DFT results

Task: estimate the GGA-PBEsol result for SrLaPd2P2 (P-3m1).
Answer: cell volume 125.5 Å³ and number of atoms in the cell 6

Task: estimate the MACE-MPA-0 (machine-learned potential) result for ZrSnO4 (Pmma, No. 51).
Answer: cell volume (24 atoms) 311.5 Å³

Q: What does r²SCAN give for BeCd3Zn6S10 (Pm, No. 6)?
A: The cell volume is 412.2 Å³ and the number of atoms in the cell is 20.

Q: What does HSE give for Ca3Ag2Si (P4/mmm)?
A: The cell volume is 149.5 Å³, the number of atoms in the cell is 6 and the volume per atom is 24.92 Å³.